Computed values

Calculations on cubic La17Al4Si9N33 [F-43m, cubic] with DFT-HSE06 yield a calculated band gap of 2.7 eV.
With DFT-HSE06, we obtain for monoclinic CdReO4I [C2/m, monoclinic] a calculated band gap of 3.0 eV.
Calculations on monoclinic V3Cr2Ga2 [C2/m, monoclinic] with DFT-r2SCAN yield a calculated band gap of 0.0 eV.
With r2SCANh, we obtain for monoclinic Li2GeS3 [Cc, monoclinic] a calculated band gap of 3.2 eV.
With DFT-PBEsol, we obtain for tetragonal Ta8NiPt3 [P422, tetragonal] a calculated band gap of 0.0 eV.
Calculations on rhombohedral CsPuBr6 [R-3m, rhombohedral] with DFT-HSE06 yield a calculated band gap of 1.1 eV.
Calculations on rhombohedral Rb2PbTe3O12 [R-3m, rhombohedral] with DFT-HSE06 yield a calculated band gap of 2.3 eV.
With mTASK, we obtain for cubic Ru2AlSi [Fm-3m, cubic] (uniaxial strain ε = +1% along [110]) a calculated band gap of 0.0 eV.